Simulation summary

Task: estimate the DFT-r2SCAN result for a film, in (100) orientation, of Al1 Ba1 Ga1 Te4 (thickness ≈ 8 Å, indices referred to the ordered cell, Se substituted for the outermost Te).
Answer: ionization potential 5.77 eV

Q: What does DFT-HSE06 give for the tetragonal Ge1 Hg2 P4 Si1 (001) surface (I-4) (a half-occupied layer of P termination above HgGe, from the bulk band edges)?
A: The surface ionization potential is 5.54 eV.

Task: estimate the r2SCAN+rVV10 result for the monoclinic Ag2 Ge1 Mg1 Te4 (010) surface (Pc).
Answer: surface ionization potential 5.46 eV

Q: What does DFT-HSE06 give for the trigonal Ba3 O9 Ta2 V1 (0001) surface (P-3m1) (a half-occupied layer of V termination above Ba, from the bulk band edges)?
A: The surface ionization potential is 2.83 eV.

Task: estimate the r2SCAN+U+rVV10 result for the triclinic As2 Co2 Cs2 Ni5 O14 (001) surface (P-1).
Answer: surface ionization potential 2.80 eV

Task: estimate the DFT-HSE06 result for the (010) surface of AgCd2GaS4 (Pmn21) (ending in Cd2S2 over GaS, from the bulk band edges).
Answer: surface ionization potential 6.64 eV

Task: estimate the DFT-r2SCAN result for the (110) surface of Mg2TaN3 (Cmc21) (ending in N over MgTaN, from the bulk band edges).
Answer: surface ionization potential 4.47 eV

Task: estimate the vdW-DF-cx result for the rhombohedral Mo1 O2 Sc1 (11-20) surface (R-3m) (6.0 Å slab).
Answer: surface ionization potential 1.84 eV

Q: What does DFT-r2SCAN give for the (20-1) surface of Bi2O2(SO4) (C2/c) (ending in O over 2 O, from the bulk band edges)?
A: The surface ionization potential is 6.72 eV.

Q: What does DFT-HSE06 give for the monoclinic As2 Ga2 Sr1 (001) surface (P2/m) (Ga termination above As, from the bulk band edges)?
A: The surface ionization potential is 3.93 eV.

Q: What does r2SCAN+rVV10 give for the hexagonal Al1 As1 O4 (10-10) surface (P-62c)?
A: The surface ionization potential is 8.49 eV.

Q: What does DFT-HSE06 give for the (001) surface of Cs2NaMnF6 (C2/m) (ending in half a plane of Na over Cs, from the bulk band edges)?
A: The surface ionization potential is 5.50 eV.